According to r2SCAN, samarium rhenium oxide (Sm2ReO5) [P4/n, No. 85] (at T = 300 K) has a frequency below which phonons contribute 50% of κ_L of 48 1/cm and a frequency below which phonons contribute 90% of κ_L of 155 1/cm.

According to r2SCAN, CuZnCr4Se8 [F-43m] (at 300 K) has a frequency below which phonons contribute 50% of κ_L of 47 1/cm and a frequency below which phonons contribute 90% of κ_L of 106 1/cm.

According to r2SCAN+rVV10, KCdCl3 [Pnma] (at 300 K) has a frequency below which phonons contribute 50% of κ_L of 36 1/cm and a frequency below which phonons contribute 90% of κ_L of 107 1/cm.

At the r2SCAN level, aluminum vanadium oxide (AlVO4) [P-1, No. 2] (at T = 300 K) shows a frequency below which phonons contribute 50% of κ_L of 69 1/cm and a frequency below which phonons contribute 90% of κ_L of 197 1/cm.